[r2SCAN] CaAgAu2 (Cmcm): Im ε_inter at ħω = 3 eV = 2.9, Im ε_inter at ħω = 5 eV = 5.3
[r2SCAN] Ca3Cu3Ge (C2/m): Im ε_inter at ħω = 3 eV = 7.4, Im ε_inter at ħω = 5 eV = 4.6
[r2SCAN] Pd4Pt5Al4 (I4/m): Im ε_inter at ħω = 3 eV = 10, Im ε_inter at ħω = 5 eV = 6.0
[r2SCAN] Ca3Ni4Sn4 (I-43m): Im ε_inter at ħω = 3 eV = 13, Im ε_inter at ħω = 5 eV = 6.7
[r2SCAN] YSc2SnN (P4/mmm): Im ε_inter at ħω = 0.5 eV = 1.3, Im ε_inter at ħω = 0.75 eV = 10, Im ε_inter at ħω = 1 eV = 24, Im ε_inter at ħω = 1.25 eV = 25, Im ε_inter at ħω = 1.5 eV = 20, Im ε_inter at ħω = 2 eV = 7.8
[r²SCAN+rVV10] In2GaTe4 (I-42m): Im ε_inter at ħω = 3 eV = 13, Im ε_inter at ħω = 5 eV = 11
[r2SCAN] Sc4RuRh3 (Pmmm): Im ε_inter at ħω = 3 eV = 8.8, Im ε_inter at ħω = 5 eV = 15
[r2SCAN] Hf3Al (P63/mmc): Im ε_inter at ħω = 0.5 eV = 82, Im ε_inter at ħω = 0.75 eV = 50, Im ε_inter at ħω = 1 eV = 43, Im ε_inter at ħω = 1.25 eV = 36, Im ε_inter at ħω = 1.5 eV = 32, Im ε_inter at ħω = 2 eV = 18
[r2SCAN] TiRhAuZn (P4mm): Im ε_inter at ħω = 3 eV = 18, Im ε_inter at ħω = 5 eV = 9.1
[r2SCAN] Y2RuB10 (Pbam): Im ε_inter at ħω = 0.5 eV = 3.7, Im ε_inter at ħω = 0.75 eV = 4.9, Im ε_inter at ħω = 1 eV = 7.4, Im ε_inter at ħω = 1.25 eV = 15, Im ε_inter at ħω = 1.5 eV = 15, Im ε_inter at ħω = 2 eV = 10
[r2SCAN] V2GaN (R3m): Im ε_inter at ħω = 0.5 eV = 70, Im ε_inter at ħω = 0.75 eV = 37, Im ε_inter at ħω = 1 eV = 26, Im ε_inter at ħω = 1.25 eV = 27, Im ε_inter at ħω = 1.5 eV = 25, Im ε_inter at ħω = 2 eV = 17
[r²SCAN+rVV10] CaLaTe2 (R-3m): Im ε_inter at ħω = 0.5 eV = 0.92, Im ε_inter at ħω = 0.75 eV = 7.7, Im ε_inter at ħω = 1 eV = 2.0, Im ε_inter at ħω = 1.25 eV = 1.3, Im ε_inter at ħω = 1.5 eV = 2.5, Im ε_inter at ħω = 2 eV = 2.0
[r2SCAN] Ag2Zn (C2/m): Im ε_inter at ħω = 3 eV = 6.7, Im ε_inter at ħω = 5 eV = 3.6
[r2SCAN] WNi2RhPt (P21/m): Im ε_inter at ħω = 0.5 eV = 102, Im ε_inter at ħω = 0.75 eV = 68, Im ε_inter at ħω = 1 eV = 54, Im ε_inter at ħω = 1.25 eV = 46, Im ε_inter at ħω = 1.5 eV = 44, Im ε_inter at ħω = 2 eV = 37
[r2SCAN] TiMo2NiP4 (P-3m1): Im ε_inter at ħω = 3 eV = 16, Im ε_inter at ħω = 5 eV = 12
[r2SCAN] Ca2Pd3Sb2 (C2/m): Im ε_inter at ħω = 0.5 eV = 26, Im ε_inter at ħω = 0.75 eV = 33, Im ε_inter at ħω = 1 eV = 28, Im ε_inter at ħω = 1.25 eV = 17, Im ε_inter at ħω = 1.5 eV = 13, Im ε_inter at ħω = 2 eV = 12